DFT results

V2MnCo2Si in I41/amd / r2SCAN / cell volume V (48 atoms) 581.8 Å³ / volume per atom 12.12 Å³
ScHI2 in #160 / r2SCAN+D3(BJ) / unit cell volume (hexagonal axes) 284.4 Å³ / number of atoms in the cell 12
BaIr2As2 in #139 / rev-vdW-DF2 / cell volume (10 atoms) 213.3 Å³ / volume per atom 21.33 Å³
Th3HgC in Pm-3m / r2SCAN / unit cell volume 130.4 Å³ / number of atoms in the cell 5
NbRu2Pt in #123 / SCAN+rVV10 / unit cell volume (Z = 1) 57.77 Å³ / volume per atom 14.44 Å³
YB3O6 in C2/c / r2SCAN+rVV10 / unit cell volume 379.2 Å³ / number of atoms in the cell 40
FeNi3Ag in #63 / PET-OMat-S (machine-learned potential) / conventional cell volume (20 atoms) 246.6 Å³
GaAl3As4 in P-43m / r2SCAN / cell volume 182.6 Å³ / number of formula units Z 1
In2GeSTe2 in I4mm / MACE-MPA-0 (machine-learned potential) / unit cell volume 334.4 Å³ / number of atoms in the cell 12
Pd4Cd4Ag in #44 / MACE-MPA-0 (machine-learned potential) / unit cell volume (Z = 2) 320.0 Å³
In10AlGaP12 in #8 / r2SCAN / unit cell volume 1189 Å³ / number of formula units Z 2
TaNb4 in #87 / r2SCAN / volume of the unit cell 180.2 Å³ / number of formula units Z 2
Te2SeSO8 in #8 / HISS / unit cell volume (24 atoms) 369.9 Å³ / volume per atom 15.41 Å³
NbCoSi in #216 / HSE06 / conventional cell volume (Z = 4) 172.6 Å³ / volume per atom 14.38 Å³
Nb2Re2S7Te in #6 / r2SCAN+D3(BJ) / unit cell volume 230.9 Å³ / number of atoms in the cell 12 / volume per atom 19.24 Å³
Rb2Cu2TiS4 in #132 / BLYP / cell volume 458.8 Å³ / number of formula units Z 2
Ba8AgGa2 in #12 / r2SCAN+rVV10 / unit cell volume (22 atoms) 1025 Å³ / volume per atom 46.57 Å³
Au4Al3 in #139 / BEEF-vdW / conventional cell volume (14 atoms) 242.0 Å³
dicobalt boride (Co2B) in #140 / PBEsol / cell volume 100.3 Å³ / number of atoms in the cell 12
Na4SeSO8 in #22 / PBEsol / volume of the unit cell (56 atoms) 748.2 Å³
Sr2Lu2O5 in Cmcm / HSE06 / unit cell volume (36 atoms) 537.1 Å³
Ba2AuBi in #225 / PET-OMat-S (machine-learned potential) / unit-cell volume 599.2 Å³ / number of formula units Z 4 / volume per atom 37.45 Å³
MoTe4Br in P-1 / MACE-MPA-0+D3(BJ) (machine-learned potential) (remark: doubtful: it relaxed to a cell whose proportions differ from the given one's by over 8%) / unit cell volume 344.0 Å³ / number of atoms in the cell 12
SrMgCuGa in #160 / r2SCAN+SOC / conventional cell volume (hexagonal axes) 292.4 Å³ / number of formula units Z 3
MnRu2Bi in #225 / r2SCAN / conventional cell volume 254.0 Å³ / number of atoms in the cell 16
HgAl2(PO4)2 in #121 / r2SCAN / unit-cell volume 992.7 Å³ / number of atoms in the cell 52 / volume per atom 19.09 Å³
Mg3SnGe2Si2N8 in P1 / PET-OMat-S (machine-learned potential) / cell volume 194.6 Å³ / number of atoms in the cell 16
barium titanate (BaTiO3) in #12 / MACE-MPA-0 (machine-learned potential) / unit cell volume 341.9 Å³ / number of formula units Z 4
CuHgSe2 in #122 / HSE06+D3 / volume of the conventional unit cell (Z = 4) 372.2 Å³
C16H12N8S2 in #2 / MACE-MPA-0+D3(BJ) (machine-learned potential) / volume of the conventional unit cell (Z = 1) 417.8 Å³
NaMnBi in P4/nmm / r2SCAN / volume of the unit cell 157.2 Å³ / number of formula units Z 2
RbKAgTiOF5 in Imm2 / HSE06 / unit cell volume (20 atoms) 331.8 Å³